Calculated properties

According to r²SCANh, Pb4Sn2NbAsO13 (C2) has a computed energy band gap of 2.46 eV.
According to HSE06, RbKRuF₆ (P312, #149) has a computed energy band gap of 2.52 eV.
According to HSE06, Li3Tl (Fm-3m) (at 3 GPa) has a computed energy band gap of 0.00 eV.
At the RS-DDH level, Na2LiRhH6 (P-3m1) (-1.6% biaxial strain in the (0001) plane) shows a computed energy band gap of 5.21 eV.
At the r²SCAN level, HfPdSi (P2₁/m, #11) shows a computed energy band gap of 0.00 eV.
At the HSE06 level, the (001) surface of Y2Pt6Al (C2/m) (18.0 Å film) shows a computed energy band gap of 0.00 eV.
According to HSE06, Sr₃CaMnO₆ (R3̄c, #167) has a computed energy band gap of 4.09 eV.
At the PBE0 level, ScGa₃O₆ (Pna2₁, #33) shows a computed energy band gap of 5.81 eV.
At the LDA level, Pb4STe3 (P4/mmm) (+2% uniaxial strain along [001]) (remark: doubtful: the gap is so narrow that the bands may be crossed or inverted) shows a computed energy band gap of 0.10 eV.
According to r²SCAN0, Ag₂Nb(S₂)(P₂S₆) (Pnma, #62) (geometry: r2SCAN) has a computed energy band gap of 3.54 eV.
According to optPBE-vdW, KAg2PSe4 (I-42m) (remark: doubtful: the gap is so narrow that the bands may be crossed or inverted) has a computed energy band gap of 0.14 eV.
According to HSE06, Ge₂C₃ (Imma, #74) has a computed energy band gap of 0.00 eV.
At the HSE06 level, Mg₃VO₄ (Cmmm, #65) (remark: not the ground state) shows a computed energy band gap of 2.20 eV.
According to HSE06, Ca₈N₄S (F4̄3m, #216) has a computed energy band gap of 1.32 eV.
At the TASK level, a (010) slab of FrNa₂Bi (thickness ≈ 8 Å, indices referred to the ordered cell, Li substituted for the outermost Na) shows a computed energy band gap of 1.90 eV.
According to r²SCAN, KTl₂NpF₈ (I4̄m2, #119) has a computed energy band gap of 0.55 eV.
At the PBEsol level, Cu2CdSnSe3Te (Cm) (-1% biaxial strain in the (010) plane) shows a computed energy band gap of 0.00 eV.
According to r²SCAN, Cs₂PdH₆ (Fm3̄m, #225) has a computed energy band gap of 3.75 eV.
According to sX-LDA, orthorhombic barium disilicide (Pnma, #62) (at p = 6 GPa) has a computed energy band gap of 0.74 eV. In experiments on BaSi2 (Pnma) at ambient pressure, the band gap is 1.3 eV.
According to HSE06, Zn(NH₂)F (P2₁2₁2₁, #19) has a computed energy band gap of 5.45 eV.
According to HSE12, the (100) surface of Cs₂NbSeCl₅ (I4mm, #107) (3.6 Å thick film) has a computed energy band gap of 3.31 eV.
According to HSEsol, the (110) surface of Y₃ScAl₄ (P4/mmm, #123) (4.9 Å thick film) has a computed energy band gap of 0.00 eV.
At the HSE06 level, CsRhH4 (C2/c) shows a computed energy band gap of 2.33 eV.
According to M06-SX, ZnSbAs (P3m1, #156) has a computed energy band gap of 0.00 eV.